We ran DFT (r2SCAN) on CaScNi₂As₂ (P6₃/mmc) and found that its resistivity–mean free path product along the worst axis is 26.8 ×10⁻¹⁶ Ω m².

When Ba₂AgAl₃ (Cm) is calculated with DFT (r2SCAN), the resistivity–mean free path product along the worst axis is 56.7 ×10⁻¹⁶ Ω m².

We ran DFT (r2SCAN) on Ca₂AuIn₃ (Pmm2) and found that its resistivity–mean free path product along the worst axis is 34.3 ×10⁻¹⁶ Ω m².

When Ca3CeTi4O12 (Pm) is calculated with r2SCAN+U, the resistivity–mean free path product along the worst axis is 52.3 ×10⁻¹⁶ Ω m² and the spin polarization of the current is 100 %.

We ran DFT (r2SCAN) on Mg2Rh3In (Cmmm) and found that its resistivity–mean free path product along the worst axis is 11.7 ×10⁻¹⁶ Ω m².

We ran DFT (r2SCAN) on Y₃Co₄Ni₂ (P6̄m2) and found that its resistivity–mean free path product along the worst axis is 71.2 ×10⁻¹⁶ Ω m² and its spin polarization of the current is 10 %.

We ran DFT (r2SCAN) on YMgSn₂ (P4/mmm) and found that its resistivity–mean free path product along the worst axis is 14.1 ×10⁻¹⁶ Ω m².

When Hf4GeSi (I422) is calculated with DFT (r2SCAN), the resistivity–mean free path product along the worst axis is 30.9 ×10⁻¹⁶ Ω m².

When Y2IrInC (P4/mmm) is calculated with DFT (r2SCAN), the resistivity–mean free path product along the worst axis is 15.8 ×10⁻¹⁶ Ω m².

When Ta₈Mo (I4/mmm) is calculated with DFT (r2SCAN), the resistivity–mean free path product along the worst axis is 8.26 ×10⁻¹⁶ Ω m².

When Mg2CoRhAs2 (Ibam) is calculated with DFT (r2SCAN), the resistivity–mean free path product along the worst axis is 36.9 ×10⁻¹⁶ Ω m².

We ran DFT (r2SCAN) on Co₂Ga (Pnma) and found that its resistivity–mean free path product along the worst axis is 16.0 ×10⁻¹⁶ Ω m² and its spin polarization of the current is 87 %.

We ran DFT (r2SCAN) on Zr₄N₃ (C2/m) and found that its resistivity–mean free path product along the worst axis is 21.9 ×10⁻¹⁶ Ω m².

When YZrNbN₃ (P2₁/m) is calculated with DFT (r2SCAN), the resistivity–mean free path product along the worst axis is 54.8 ×10⁻¹⁶ Ω m².

We ran DFT (r2SCAN) on LaAl₁₂ (I4/mmm) and found that its resistivity–mean free path product along the worst axis is 10.8 ×10⁻¹⁶ Ω m².

When Rb₂Ta(IO₃)₆ (R3̄) is calculated with DFT (r2SCAN), the resistivity–mean free path product along the worst axis is 151 ×10⁻¹⁶ Ω m².